[r2SCAN with HSE06 band edges] tetragonal CaCrO4 (I41/amd), Cl_O defect: ZPL energy for hole capture by the 0 charge state = 2.30 eV, lattice reorganization energy λ (h⁺ capture, initial q = 0) = 0.80 eV, mean phonon energy of the q → q + 1 hole-capture transition with q = 0 = 77 meV, Huang–Rhys factor S (lower bound, hole capture, q = 0) = 10.5, classical energy barrier for hole capture by multiphonon emission at charge 0 = 0.70 eV, PL peak position for radiative hole capture by the 0 charge state = 1.50 eV
[r2SCAN+rVV10] trigonal Cs3Tl2MgBr9 (P-3m1): solar absorptance α_s (opaque) = 83 %, VLT (10 nm film) = 82 %, width of the photon-energy range with hyperbolic dispersion = 0.00 eV, absorptive part ε_2 of the interband dielectric function averaged from 800 to 2500 nm = 4.6
[r2SCAN+rVV10] monoclinic Ba3Si2As4 (C2/c): electron effective mass = 0.42 m_e
[r2SCAN] orthorhombic Sr4CaPd2 (Ima2): n(Pd 4d) per atom summed over filled states = 9.7, occupied Pd 4d band centre relative to E_F = -2.83 eV
[r2SCAN + SOC] monoclinic Ca2SiSe4 (P21/m): r²SCAN bandgap including SOC = 2.26 eV
[HSE06] rhombohedral KLi6AsO6 (R-3m): calculated minimum direct band gap = 4.835 eV
[r2SCAN] tetragonal La2Pt3CuSb4 (P-4m2): n(Cu 3d) per atom summed over filled states = 9.8, occupied Cu 3d band centre relative to E_F = -3.31 eV, n(Sb 5s) per atom summed over filled states = 1.6, occupied Sb 5s band centre relative to E_F = -10.19 eV, n(Sb 5p) per atom summed over filled states = 3.4, occupied Sb 5p band centre relative to E_F = -4.10 eV
[r2SCAN] triclinic CaAu6Zn3 (P1): absorptive part ε_2 of the interband dielectric function averaged from 800 to 2500 nm = 61
[r2SCAN] hexagonal BaYGe4N7 (P63mc), temp. 300 K: median mean free path Λ of thermal energy carriers = 77 nm, median group velocity of heat-carrying phonons = 3.4 km/s, median τ_ph (heat carriers) = 20 ps
[r2SCAN+rVV10 with HSE06 band edges] CsS(101)/Lu2SiO5(20-1) interface: valence-band edge of CsS above that of Lu2SiO5 = 1.69 eV, conduction-band edge of CsS above that of Lu2SiO5 = -2.12 eV
[r2SCAN] rhombohedral CaPt(BO3)2 (R-3): highest lattice vibrational frequency = 1361 cm^-1, ω_LO,max at Γ = 1361 cm^-1, arithmetic mean of the phonon frequencies = 542 cm^-1, first-moment Debye temperature = 1040 K, widest phononic band gap = 254 cm^-1, E_ZPE = 100.9 meV atom⁻¹
[r2SCAN+rVV10] wurtz-kesterite Cu2ZnSiS4 (010): surface semilocal EA = 3.26 eV, surface ionization energy (IE) calculated with a semilocal XC functional = 5.42 eV
[vdW-DF-cx] monoclinic Cu6Sn5: heat of formation = -0.03 eV per atom; vs experimental value: formation enthalpy = -77.4 kJ/mol, or -0.07293 eV/atom (η', 298 K)
[PBEsol] orthorhombic InBPAs (Pmm2): calculated bandgap = 0.00 eV
[r2SCAN] orthorhombic La2SbS5 (Pbam): elastic stiffness constant C44 = 52.2 GPa, elastic stiffness constant C55 = 52.3 GPa, elastic stiffness constant C66 = 27.2 GPa
[r2SCAN] V3C (Cmcm): electronic DOS at the Fermi energy = 0.46 per eV per atom
[HSE06] tetragonal Ca4AsS2Cl (I4/mmm): calculated direct band gap = 2.25 eV, calculated E_g (with SOC) = 2.17 eV
[PET-MAD, on structures that it relaxed and DFT didn't] cubic Zr4Zn2N (111) (Fd-3m) (remark: on the Zr side of (111), with the saddle 0.36 eV below the gas): H2 dissociation barrier starting from the gas-phase molecule, with energies and relaxed structures from a machine-learned interatomic potential = 0.00 eV
[HSE06] SnGe7Te8 (R3m), (11-20) surface, ending in half a plane of Ge4Te4 over SnGe3Te4, from the bulk band edges: conduction band minimum below the vacuum level = 3.91 eV
[r2SCAN] BaRhCu (P-6m2): V_zz at the Cu nucleus = 0.97 ×10²¹ V/m², η_Q(Cu) = 0.00, Cu quadrupolar coupling constant C_Q (absolute value) = 5.17 MHz, max. NQR freq. (Cu) = 2.59 MHz
[r2SCAN+rVV10] rhombohedral Tl3Pu3TiS8 (R-3m): E_above_hull = 41 meV atom⁻¹, E_coh per atom = 4.67 eV per atom, crystal density = 6.78 g/cc, ΔE_f with SOC = -1.444 eV per atom
[HSE06] Na2Ru3O8 (C2/m): calculated direct band gap = 1.54 eV
[r2SCAN] hexagonal PrMgGa (P-62m): R(450 nm) = 52 %, R(550 nm) = 61 %, R(633 nm) = 61 %, R(650 nm) = 61 %
[r2SCAN] rhombohedral Fe3Te4 (R-3): average volume per atom = 23.4 Å^3/atom